Computed values

compound & symmetry & system & functional & remark & result \\
\hline
Fr$_2$KMo$_3$F$_{12}$ & R$\bar{3}$m & - & r2SCAN+U & - & electron DOS effective mass 1.2 m0; effective DOS N$_c$ (T = 300 K) 3.2e+19 cm^-3; energy of the next same-spin conduction band above the lowest conduction band 0.48 eV; opposite-spin CB edge relative to the overall CB minimum 0.12 eV; hole mass 4.1 m0; effective hole mass for density of states calculations 6.3 m0 \\
Cd$_2$ZnSeSTe & Imm2 & - & LDA & - & average volume per atom 26.1 Å³/atom \\
Si & - & Au-B pair ($\mathrm{Au_{Si}}$–$\mathrm{B_{Si}}$) & r2SCAN & - & pairing energy (energy released on pairing) for $\mathrm{Au_{Si}}^{1+}$ + $\mathrm{B_{Si}}^{1-}$ → ($\mathrm{Au_{Si}}$-$\mathrm{B_{Si}}$)$^{0}$ 0.24 eV; pairing energy (energy released on pairing) for $\mathrm{Au_{Si}}^{0}$ + $\mathrm{B_{Si}}^{1-}$ → ($\mathrm{Au_{Si}}$-$\mathrm{B_{Si}}$)$^{1-}$ -0.09 eV; pairing energy (energy released on pairing) for $\mathrm{Au_{Si}}^{1-}$ + $\mathrm{B_{Si}}^{1-}$ → ($\mathrm{Au_{Si}}$-$\mathrm{B_{Si}}$)$^{2-}$ -0.48 eV \\
La$_3$YAu$_2$ & Pmc2$_1$ & - & r2SCAN & - & principal EFG component V$_{zz}$ at the Y site -2.80 ×10²¹ V/m²; EFG asymmetry parameter η at the Y site 0.20 \\
anti-bixbyite Mg$_3$N$_2$ & - & - & r2SCAN with independent particles and G0W0's gap, where absorption reaches 1 per μm & - & threshold energy hν for an absorption coefficient of 1 per micron 3.32 eV \\
Ca$_2$NiSbO$_6$ & Fm$\bar{3}$m & - & TM & - & calculated band gap 0.00 eV \\
Bi3Se4 & R-3m & -3% biaxial strain in the (0001) plane & r2SCAN+D3(BJ) & doubtful & E(ε) − E(0) 11.86 meV per atom \\
amorphous Al3O3N & - & interstitial Li, mean over sites & HSE06 & this method missed its lab check in oxides; a learned potential made the glass; only 2 of 6 sites gave a value & vertical trap level above the valence band edge for q = 0 → +1 2.94 eV; vertical trap depth below the conduction band edge for q = 0 → +1 1.65 eV \\